DFT results

Formula  Space group  System  Method  Remark  κ_L along b at 300 K (BTE, MLIP) [W m⁻¹ K⁻¹]  c-axis κ_lat at 300 K from Boltzmann transport with a machine-learned force field [W m⁻¹ K⁻¹]
Cu2MnS2  #5  temperature: 300  Boltzmann equation in PET-OMat, on a structure that the potential relaxed and DFT didn't  without scattering by spins  1.21  0.84